crystal	symmetry	method	r2SCAN superconducting critical temperature from the anisotropic Eliashberg equations with any spin–orbit coupling (SOC) correction applied [K]
GaRhY	Pnma	anisotropic Eliashberg theory in r2SCAN	1.7